r2SCAN+rVV10 predicts that the nickel monosilicide (001) (Pnma)/carbon(100) (Fd-3m) interface has a shortest distance across of 1.90 Å and an interface dipole of -1.30 eV.
PBEsol+D3 predicts that a (110)-oriented surface of orthorhombic SnSeTe (Pnma) (7.8 Å thick) has a density of states within about 0.2 eV of the Fermi level of 0.392 states/eV per atom.